First-principles data

At the DFT (r2SCAN) level, monoclinic chromium titanium sulfide (Cr2TiS4) [C2/m] shows a volume of the unit cell of 245.4 Å³ and a number of formula units Z of 2.

At the DFT (PBE) level, monoclinic aluminum chromium oxide (AlCr2O5) [C2/c] shows a unit cell volume (Z = 4) of 307.5 Å³ and a volume per atom of 9.610 Å³.

At the DFT (PBEsol) level, hexagonal cobalt zirconium vanadium germanide (Co6ZrVGe5) [P-6m2] shows a conventional cell volume of 165.0 Å³ and a number of formula units Z of 1.

According to BLYP+D3, orthorhombic Mg3ZnS2O2 [Cmmm] has a unit cell volume of 229.6 Å³, a number of formula units Z of 2 and a volume per atom of 14.35 Å³.

According to rev-vdW-DF2, rhombohedral thallium bismuth selenide (TlBiSe2) [R-3m] has a unit-cell volume (hexagonal axes) of 366.0 Å³, a number of atoms in the cell of 12 and a volume per atom of 30.50 Å³.

At the hybrid DFT (HSE06) level, tetragonal manganese gallium germanide (Mn5Ga2Ge) [I-4m2] (remark: not the ground state) shows a volume of the unit cell of 264.8 Å³ and a number of atoms in the cell of 16.

According to MS2, Heusler ScPd2In [Fm-3m] has a conventional cell volume (Z = 4) of 275.6 Å³.

At the r²SCAN+rVV10 level, pyrite-type CoTe2 shows a unit cell volume of 254.6 Å³, a number of formula units Z of 4 and a volume per atom of 21.22 Å³.

At the DFT (r2SCAN) level, trigonal cobalt tin germanide (Co2Sn2Ge) [P-3m1] shows a volume of the conventional unit cell (Z = 16) of 1825 Å³ and a volume per atom of 22.81 Å³.

At the r²SCAN+rVV10 level, BaPtSe3 [P63/mmc] shows a unit cell volume (Z = 2) of 263.3 Å³.

At the DFT (PBEsol) level, monoclinic chromium nickel phosphide (Cr3NiP4) [Cc] shows a cell volume (Z = 4) of 378.3 Å³.

At the DFT (r2SCAN) level, rhombohedral BaLa2Ni intermetallic [R3m] shows a unit-cell volume (hexagonal axes, Z = 3) of 461.2 Å³ and a volume per atom of 38.43 Å³.